According to AFQMC on cohesion (against r²SCAN+rVV10), TlKS (P21/m, #11) has an auxiliary-field quantum Monte Carlo correction to the cohesive energy of -0.09 eV per atom.
According to AFQMC on cohesion (against r²SCAN), SrCaS2 (P4/nmm) has an auxiliary-field quantum Monte Carlo correction to the cohesive energy of -0.07 eV per atom.